DFT results

[r²SCAN] Mg8B12O25Te (space group P-43m): shear modulus G = 79 GPa, Young's modulus E = 207 GPa